* AuSn: r²SCAN volume change on formation from the elements 2.07 %, heat of formation -37.2 kJ/mol, formation energy relative to competing phases -12.4 kJ/mol
* Ni$_3$Sn$_4$ (Sn → Pb substitution at 5 of 12 Sn sites): r²SCAN (remark: it fails the test of stability) volume change on formation from the elements -11.25 %, heat of formation -0.0940 eV/atom, formation energy relative to competing phases 0.1106 eV/atom
* AuGa$_2$: r²SCAN volume change on formation from the elements 1.47 %, heat of formation -65.1 kJ/mol, formation energy relative to competing phases -23.1 kJ/mol, Young's modulus E 52.1 GPa, bulk elastic modulus 87 GPa, modulus of rigidity (G) 19 GPa
* CoSb2: r²SCAN volume change on formation from the elements -18.4 %, heat of formation -29.01 kJ/mol, formation energy relative to competing phases 9.6 kJ/mol
* AuSn (Sn → Al substitution at 1 of 10 Sn sites): r²SCAN volume change on formation from the elements 2.42 %, heat of formation -0.1995 eV/atom, formation energy relative to competing phases 0.0144 eV/atom
* FeSn with 6 of 12 Fe atoms replaced by Ag and 1 of 12 Sn atoms by Zn: r²SCAN (remark: it fails the test of stability) volume change on formation from the elements -0.358 %, heat of formation 0.0791 eV/atom, formation energy relative to competing phases 0.085 eV/atom
* Ni$_3$Sn$_2$ with 6 of 12 Ni atoms replaced by Pd and 4 of 8 Sn atoms by Zn: r²SCAN (remark: it fails the test of stability) volume change on formation from the elements -4.57 %, heat of formation -0.319 eV/atom, formation energy relative to competing phases 0.10 eV/atom
* Au$_2$Al: r²SCAN volume change on formation from the elements -3.06 %, heat of formation -92.1 kJ/mol, formation energy relative to competing phases -3.0 kJ/mol, Young's modulus E 103 GPa, bulk elastic modulus 137 GPa, modulus of rigidity (G) 37 GPa
* Cu$_9$Ga$_4$ with 11 of 36 Cu atoms replaced by Ni and 8 of 16 Ga atoms by Zn: r²SCAN volume change on formation from the elements -6.82 %, heat of formation -0.1410 eV/atom, formation energy relative to competing phases 0.0337 eV/atom
* Ni$_2$Ga: r²SCAN volume change on formation from the elements -14.6 %, heat of formation -87.3 kJ/mol, formation energy relative to competing phases 8.7 kJ/mol, Young's modulus E 171 GPa, bulk elastic modulus 191 GPa, modulus of rigidity (G) 63 GPa
* Au$_4$Al with 2 of 16 Au atoms replaced by Pt and 1 of 4 Al atoms by Pb: r²SCAN (remark: it fails the test of stability) volume change on formation from the elements 0.398 %, heat of formation -0.191 eV/atom, formation energy relative to competing phases 0.093 eV/atom
* Pt3Pb: r²SCAN volume change on formation from the elements -11.0 %, heat of formation -45.6 kJ/mol, formation energy relative to competing phases 13.2 kJ/mol, Young's modulus E 134 GPa, bulk elastic modulus 192 GPa, modulus of rigidity (G) 49 GPa
* Ni3Sn2: r²SCAN volume change on formation from the elements -14.33 %, heat of formation -128.25 kJ/mol, formation energy relative to competing phases -18.70 kJ/mol, Young's modulus E 178.200 GPa, bulk elastic modulus 146.5 GPa, modulus of rigidity (G) 68.7 GPa
* AgZn with 3 of 10 Ag atoms replaced by Pd and 4 of 10 Zn atoms by In: r²SCAN volume change on formation from the elements -6.24 %, heat of formation -0.1852 eV/atom, formation energy relative to competing phases 0.0400 eV/atom
* PtGa$_2$ (Ga → In substitution at 4 of 14 Ga sites): r²SCAN volume change on formation from the elements -2.85 %, heat of formation -0.598 eV/atom, formation energy relative to competing phases 0.026 eV/atom
* AuSn (Sn → Bi substitution at 1 of 10 Sn sites): r²SCAN volume change on formation from the elements 1.28 %, heat of formation -0.173 eV/atom, formation energy relative to competing phases -0.000062 eV/atom
* Ni$_3$Sn (Ni → Au substitution at 7 of 18 Ni sites): r²SCAN (remark: it fails the test of stability) volume change on formation from the elements -10.6 %, heat of formation -0.0532 eV/atom, formation energy relative to competing phases 0.11 eV/atom
* Au$_3$In$_2$: r²SCAN volume change on formation from the elements 0.81 %, heat of formation -104.15 kJ/mol, formation energy relative to competing phases -3.55 kJ/mol
* Pd3Pb: r²SCAN volume change on formation from the elements -11.14 %, heat of formation -126.12 kJ/mol, formation energy relative to competing phases -48.56 kJ/mol, Young's modulus E 130.500 GPa, bulk elastic modulus 145.2 GPa, modulus of rigidity (G) 48.3 GPa
* Cu$_{10}$Sn$_3$ with 2 of 20 Cu atoms replaced by Au and 1 of 6 Sn atoms by Sb: r²SCAN volume change on formation from the elements -8.51 %, heat of formation 0.0108 eV/atom, formation energy relative to competing phases 0.0543 eV/atom
* Ni$_2$In$_3$ (In → Al substitution at 2 of 12 In sites): r²SCAN volume change on formation from the elements -10.9 %, heat of formation -0.280 eV/atom, formation energy relative to competing phases 0.026 eV/atom
* AuIn$_2$ (In → Ga substitution at 2 of 14 In sites): r²SCAN volume change on formation from the elements 1.24 %, heat of formation -0.287 eV/atom, formation energy relative to competing phases 0.012 eV/atom
* CuSn (Cu → Zn substitution at 3 of 10 Cu sites): r²SCAN volume change on formation from the elements -2.14 %, heat of formation -0.0292 eV/atom, formation energy relative to competing phases 0.028 eV/atom
* Ni$_{13}$In$_9$ with 5 of 13 Ni atoms replaced by Cu and 4 of 9 In atoms by Bi: r²SCAN (remark: it fails the test of stability) volume change on formation from the elements -13.52 %, heat of formation 0.0473 eV/atom, formation energy relative to competing phases 0.1484 eV/atom
* Pd2Sn with Au on 2 of 16 Pd sites: r²SCAN volume change on formation from the elements -11.69 %, heat of formation -0.5053 eV/atom, formation energy relative to competing phases 0.0243 eV/atom
* Ni$_3$Sn with 4 of 18 Ni atoms replaced by Ag and 1 of 6 Sn atoms by Pb: r²SCAN (remark: it fails the test of stability) volume change on formation from the elements -12.9 %, heat of formation 0.00984 eV/atom, formation energy relative to competing phases 0.15 eV/atom
* Cu$_6$Sn$_5$ (Sn → Pb substitution at 3 of 10 Sn sites): r²SCAN volume change on formation from the elements -5.25 %, heat of formation 0.0196 eV/atom, formation energy relative to competing phases 0.053 eV/atom
* Au$_7$In$_3$ (In → Bi substitution at 5 of 18 In sites): r²SCAN (remark: it fails the test of stability) volume change on formation from the elements -4.79 %, heat of formation -0.0994 eV/atom, formation energy relative to competing phases 0.0243 eV/atom
* NiSn (Ni → Au substitution at 4 of 10 Ni sites): r²SCAN volume change on formation from the elements -6.83 %, heat of formation -0.252 eV/atom, formation energy relative to competing phases -0.011 eV/atom
* Ag$_3$Sn with 5 of 18 Ag atoms replaced by Ni and 2 of 6 Sn atoms by Sb: r²SCAN (remark: it fails the test of stability) volume change on formation from the elements -8.64 %, heat of formation 0.0272 eV/atom, formation energy relative to competing phases 0.15 eV/atom
* Ni$_2$Al$_3$ (Ni → Co substitution at 1 of 8 Ni sites): r²SCAN volume change on formation from the elements -1.92 %, heat of formation -0.610 eV/atom, formation energy relative to competing phases 0.010 eV/atom
* AgZn (Ag → Pt substitution at 4 of 10 Ag sites): r²SCAN volume change on formation from the elements -2.45 %, heat of formation -0.2790 eV/atom, formation energy relative to competing phases 0.0248 eV/atom